## P-4m2 InGaP2(112) [zincblende (110)] on I-42d CuInS2(110), fit 2
hybrid DFT (HSE06) results
remark: not checked against measurements
valence-band offset (InGaP₂ minus CuInS₂): 0.12 eV
conduction-band offset (InGaP₂ minus CuInS₂): 0.73 eV

## Fddd Sc₂Te₃ (001)/R-3m RbLaS₂ (10-14) interface
r²SCAN+rVV10 with HSE06 band edges results
valence-band offset (Sc₂Te₃ minus RbLaS₂): 1.93 eV
conduction-band offset (Sc₂Te₃ minus RbLaS₂): -1.17 eV

## R-3m B (10-11)/F-43m BN (111)A interface, lattice match 4
r²SCAN+rVV10 with HSE06 band edges results
valence-band offset (B minus BN): 2.30 eV
conduction-band offset (B minus BN): -1.44 eV

## Pbam Bi₂Al₄O₉ (010)/P4/nmm BiOF (001) interface
r²SCAN+rVV10 with HSE06 band edges results
valence-band offset (Bi₂Al₄O₉ minus BiOF): 1.10 eV

## Pm-3m Na₃OCl (100)/P-3m1 CaCd₂P₂ (0001) interface
r²SCAN+rVV10 with HSE06 band edges results
valence-band offset (Na₃OCl minus CaCd₂P₂): -2.01 eV
conduction-band offset (Na₃OCl minus CaCd₂P₂): 0.04 eV

## P21/c La2Si2O7(011) on C2/c LaNbO4(010)
r²SCAN+rVV10 with HSE06 band edges results
valence-band offset (La₂Si₂O₇ minus LaNbO₄): 0.47 eV
conduction-band offset (La₂Si₂O₇ minus LaNbO₄): 2.15 eV

## P4₂/nmc HfO₂ (001)/Fm-3m CaS (100) interface
r²SCAN+rVV10 with HSE06 band edges results
valence-band offset (HfO₂ minus CaS): -2.99 eV
conduction-band offset (HfO₂ minus CaS): -0.0817 eV

## Pmc2₁ AlGaN₂ (100) [wurtzite (11-20)]/P-3m1 Pr₂O₃ (01-11) interface
r²SCAN+rVV10 with HSE06 band edges results
remark: 4f levels left out
valence-band offset (AlGaN₂ minus Pr₂O₃): 0.942 eV
conduction-band offset (AlGaN₂ minus Pr₂O₃): 0.135 eV

## F-43m ZnSe (110)/P-4m2 InGaP₂ (112) [zincblende (110)] interface, lattice match 2
r²SCAN+rVV10 with HSE06 band edges results
remark: not checked against measurements
valence-band offset (ZnSe minus InGaP₂): -0.55 eV
conduction-band offset (ZnSe minus InGaP₂): 0.01 eV

## Fm-3m Rb₂Se (110)/P-4m2 Ga₂AsP (100) [zincblende (110)] interface
r²SCAN+rVV10 with HSE06 band edges results
valence-band offset (Rb₂Se minus Ga₂AsP): -1.36 eV
conduction-band offset (Rb₂Se minus Ga₂AsP): -0.49 eV

## P-3m1 Pr₂O₃ (0001)/P4₂/mnm SnO₂ (100) interface
r²SCAN+rVV10 with HSE06 band edges results
remark: 4f levels left out
valence-band offset (Pr₂O₃ minus SnO₂): -0.240 eV
conduction-band offset (Pr₂O₃ minus SnO₂): 2.10 eV

## Amm2 BaTiO₃ (010)/P4₂/mnm CoF₂ (100) interface
r²SCAN+rVV10 with HSE06 band edges results
valence-band offset (BaTiO₃ minus CoF₂): -0.28 eV
conduction-band offset (BaTiO₃ minus CoF₂): -1.73 eV

## P-3m1 CaCd2P2(10-11) on Pm-3m SrZrO3(100)
r²SCAN+rVV10 with HSE06 band edges results
valence-band offset (CaCd₂P₂ minus SrZrO₃): 2.87 eV
conduction-band offset (CaCd₂P₂ minus SrZrO₃): -0.36 eV

## P4/nmm BiOCl (001)/P2₁/m Bi₂In₄S₉ (100) interface
r²SCAN+rVV10 with HSE06 band edges results
valence-band offset (BiOCl minus Bi₂In₄S₉): -1.35 eV
conduction-band offset (BiOCl minus Bi₂In₄S₉): -0.296 eV

## R-3m NiCl₂ (0001)/Fd-3m Si (111) interface, lattice match 2
r²SCAN+rVV10 with HSE06 band edges results
valence-band offset (NiCl₂ minus Si): -2.46 eV
conduction-band offset (NiCl₂ minus Si): 0.657 eV

## Fm-3m Mg₂Si (111)/C2/m NiPS₃ (001) interface
r²SCAN+rVV10 with HSE06 band edges results
valence-band offset (Mg₂Si minus NiPS₃): 1.99 eV
conduction-band offset (Mg₂Si minus NiPS₃): -0.469 eV

## R-3c AlF₃ (10-11)/P6₃/mmc WSe₂ (0001) interface
r²SCAN+rVV10 with HSE06 band edges results
valence-band offset (AlF₃ minus WSe₂): -8.76 eV
conduction-band offset (AlF₃ minus WSe₂): 0.569 eV

## P-4m2 InGaSb₂ (100) [zincblende (110)]/P2₁3 ZrOS (110) interface
r²SCAN+rVV10 with HSE06 band edges results
valence-band offset (InGaSb₂ minus ZrOS): 2.31 eV
conduction-band offset (InGaSb₂ minus ZrOS): -1.06 eV

## P4₂/ncm AuBr (001)/P6₃/mmc SrIn₂P₂ (0001) interface
r²SCAN+rVV10 with HSE06 band edges results
valence-band offset (AuBr minus SrIn₂P₂): -1.17 eV
conduction-band offset (AuBr minus SrIn₂P₂): 0.336 eV

## F-43m BeSe(110) on P3121 AlAsO4(01-12)
r²SCAN+rVV10 with HSE06 band edges results
valence-band offset (BeSe minus AlAsO₄): 3.37 eV
conduction-band offset (BeSe minus AlAsO₄): 0.477 eV

## P-3m1 La₂O₂Se (0001)/P6₃/mmc MoS₂ (0001) interface, lattice match 2
r²SCAN+rVV10 with HSE06 band edges results
valence-band offset (La₂O₂Se minus MoS₂): 0.624 eV
conduction-band offset (La₂O₂Se minus MoS₂): 2.44 eV

## F-43m BeTe (110)/P-4m2 AlGaAs₂ (100) [zincblende (110)] interface
r²SCAN+rVV10 with dielectric-dependent hybrid r²SCAN band edges results
remark: not checked against measurements
valence-band offset (BeTe minus AlGaAs₂): -0.15 eV
conduction-band offset (BeTe minus AlGaAs₂): 0.72 eV

## P4₂/mnm GeO₂ (110)/R3m BaTiO₃ (11-20) interface
r²SCAN+rVV10 with HSE06 band edges results
valence-band offset (GeO₂ minus BaTiO₃): -0.64 eV
conduction-band offset (GeO₂ minus BaTiO₃): -0.56 eV

## Fdd2 Ba₃P₄ (110)/Pbam PbZrO₃ (001) interface
r²SCAN+rVV10 with HSE06 band edges results
valence-band offset (Ba₃P₄ minus PbZrO₃): 2.05 eV
conduction-band offset (Ba₃P₄ minus PbZrO₃): -0.42 eV